DFT results

formula & space group & case & theory & adsorption energy of F by r2SCAN [eV] \\
\hline
Ti₁₂Pt₂Au₄C₉(001) surface & C2/m & slab: large & DFT-r2SCAN & 0.14 \\